First-principles data

When Sr2RuIrO6 (R-3) is calculated with r2SCAN + spin-orbit coupling, the ruthenium orbital moment m_orb for S ∥ c is 0.029 μ_B, the iridium orbital moment m_orb for S ∥ c is 0.044 μ_B, the oxygen orbital moment m_orb for S ∥ c is 0.004 μ_B, the orbital moment of Ru for a-axis magnetisation is 0.032 μ_B, the orbital moment of Ir for a-axis magnetisation is 0.062 μ_B and the orbital moment of O for a-axis magnetisation is 0.007 μ_B.
We ran r2SCAN+rVV10 on CuVO₄ (Imma) and found that its cell volume per atom is 10.6 Å3/atom.
When Cd₂Zn₃Se₂Te₃ (R3m) is calculated with DFT (PBEsol), the bulk modulus B_0 is 50 GPa.
We ran r2SCAN+rVV10 shifted to the HSE06 gap on Au₂(Se₆)(AsF₆)₂ (P-1) and found that its calculated absorption threshold measured from the band-gap energy is 0.14 eV, its threshold energy for direct absorption of 10 per micrometer is 2.35 eV, its optical absorption coefficient for vertical transitions at a wavelength of 589 nm is 0.00 per μm and its maximum theoretical PV efficiency for a 0.5-micrometer-thick absorber (direct absorption only) is 15.2 %.
When Sr₃SiO(010) (Pnma) with a Hf₂S(0001) (P6₃/mmc) overlayer is calculated with r2SCAN+rVV10 (remark: this method failed a lab check: work of separation), the work of separation (WoS) is 1.70 J m⁻².
When Ca₅Al₂Si₃O₁₄ (C2/c) is calculated with hybrid DFT (HSE06), the calculated smallest direct gap is 6.59 eV and the calculated band-gap energy (incl. SOC) is 6.59 eV.
When MgZr₃ (Pmmn) is calculated with DFT (r2SCAN), the imaginary part of the dielectric constant due to interband transitions at 3 eV is 16 and the imaginary part of the dielectric constant due to interband transitions at 5 eV is 5.7.
We ran DFT (PBEsol) on δ-tungsten monocarbide (biaxially strained by +1.5% in the (11-20) plane) and found that its lowest ω_opt(Γ) (< 0 if imaginary) is 550.4 cm⁻¹.
When NbFeSi (Cmcm) is calculated with DFT (r2SCAN), the calculated band gap is 0.00 eV.
We ran r2SCAN+rVV10 with HSE06 band edges on Li replacing Mg (Li_{Mg}) in BaMgTe₂ (Pnma) (remark: further charges may be stable) and found that its zero-phonon transition energy for electron capture by the q = 0 defect is 1.53 eV.
When NaLiPaS₃ (P2₁/m) is calculated with DFT (r2SCAN), the energy above hull (E_hull) is 30 meV per atom, the energy of cohesion is 4.69 eV/atom, the calculated density is 4.37 g/cm³ and the formation energy with SOC is -1.707 eV/atom.
We ran DFT (r2SCAN) on YbMnSb₂ (P4/nmm) and found that its lightness in the CIE L*a*b* color space is 70, its a* value is 8, its CIE 1976 b* coordinate is 0.00 and its CIELAB chroma is 8.